{"compound": "NbTaO₅", "space_group": "I4mm, #107", "method": "r2SCAN meta-GGA", "unit cell volume [Å³]": 264.0, "number of formula units Z": 2, "volume per atom [Å³]": 18.86}
{"compound": "CoNiRhRu", "space_group": "Cmm2, #35", "method": "HSE06 hybrid DFT", "remark": "doubtful: the cell isn't fully relaxed", "volume of the conventional unit cell (8 atoms) [Å³]": 106.2}